Calculated properties

r²SCAN predicts that GaNb2F11 (Ibam) has a Nb quadrupolar coupling magnitude of 135 MHz and a highest NQR transition frequency for Nb of 21.5 MHz.
r²SCAN gives Sc3Hf3FeBi2 (P-62m) a Hf quadrupolar coupling magnitude of 589 MHz, a highest NQR transition frequency for Hf of 126 MHz, a Vzz at the Fe nucleus of -5.21 ×10²¹ V/m², a ηQ(Fe) of 0.00, a Vzz at the Bi nucleus of 1.05 ×10²¹ V/m² and a ηQ(Bi) of 0.00.
r²SCAN gives Zr2ZnGa3 (R-3m) a Zn quadrupolar coupling magnitude of 7.96 MHz, a highest NQR transition frequency for Zn of 2.39 MHz, a Vzz at the Ga nucleus of 4.85 ×10²¹ V/m², a ηQ(Ga) of 0.62, a Ga quadrupolar coupling magnitude of 20.0 MHz and a highest NQR transition frequency for Ga of 10.6 MHz.
r²SCAN predicts that BaPt2Ge2 (C2/m) has a Ge quadrupolar coupling magnitude of 42.9 MHz and a highest NQR transition frequency for Ge of 7.14 MHz.
r²SCAN predicts that K2Be2F7 (C2/m) has a Be quadrupolar coupling magnitude of 0.447 MHz and a highest NQR transition frequency for Be of 0.232 MHz.
r²SCAN predicts that Sr2Mg(BO3)2 (R-3m) has a Mg quadrupolar coupling magnitude of 1.02 MHz, a highest NQR transition frequency for Mg of 0.305 MHz, a Vzz at the B nucleus of 2.74 ×10²¹ V/m², a ηQ(B) of 0.00, a B quadrupolar coupling magnitude of 2.69 MHz and a highest NQR transition frequency for B of 1.34 MHz.
r²SCAN gives LaNiPdSnSb (P4/nmm) a Ni quadrupolar coupling magnitude of 1.82 MHz, a highest NQR transition frequency for Ni of 0.908 MHz, a Vzz at the Pd nucleus of -2.55 ×10²¹ V/m², a ηQ(Pd) of 0.00, a Pd quadrupolar coupling magnitude of 40.6 MHz and a highest NQR transition frequency for Pd of 12.2 MHz.
r2SCAN+rVV10 predicts that BaScAu2Sb2 (P-3m1) has a Sc quadrupolar coupling magnitude of 6.71 MHz, a highest NQR transition frequency for Sc of 1.44 MHz, a Vzz at the Sb nucleus of -9.24 ×10²¹ V/m², a ηQ(Sb) of 0.00, a Sb quadrupolar coupling magnitude of 121 MHz and a highest NQR transition frequency for Sb of 36.4 MHz.
r²SCAN gives K2TiOS2 (C2/c) a Ti quadrupolar coupling magnitude of 22.4 MHz, a highest NQR transition frequency for Ti of 4.49 MHz, a Vzz at the O nucleus of -1.24 ×10²¹ V/m², a ηQ(O) of 0.78, an O quadrupolar coupling magnitude of 0.765 MHz and a highest NQR transition frequency for O of 0.210 MHz.
r²SCAN predicts that Ba2AcNbO6 (R-3) has an O quadrupolar coupling magnitude of 0.941 MHz and a highest NQR transition frequency for O of 0.255 MHz.
r2SCAN+rVV10 predicts that Ba2AsN2 (C2/m) has an As quadrupolar coupling magnitude of 42.9 MHz, a highest NQR transition frequency for As of 23.1 MHz, a Vzz at the N nucleus of 8.33 ×10²¹ V/m², a ηQ(N) of 0.10, a N quadrupolar coupling magnitude of 4.11 MHz and a highest NQR transition frequency for N of 3.19 MHz.
r²SCAN gives BaSrGa4 (P6/mmm) a Sr quadrupolar coupling magnitude of 6.54 MHz, a highest NQR transition frequency for Sr of 1.09 MHz, a Vzz at the Ga nucleus of 3.62 ×10²¹ V/m², a ηQ(Ga) of 0.00, a Ga quadrupolar coupling magnitude of 15.0 MHz and a highest NQR transition frequency for Ga of 7.49 MHz.
r²SCAN predicts that Er2RuIn (P4/mmm) has an In quadrupolar coupling magnitude of 47.6 MHz and a highest NQR transition frequency for In of 7.93 MHz.
r²SCAN predicts that SmPd2Ga (Pnma) has a Ga quadrupolar coupling magnitude of 22.0 MHz and a highest NQR transition frequency for Ga of 11.0 MHz.
r²SCAN gives CaMnRhGe2 (I-4m2) a Ge quadrupolar coupling magnitude of 27.9 MHz and a highest NQR transition frequency for Ge of 4.38 MHz.
r²SCAN predicts that HoPd2Ge (Pnma) has a Ge quadrupolar coupling magnitude of 25.1 MHz and a highest NQR transition frequency for Ge of 4.04 MHz.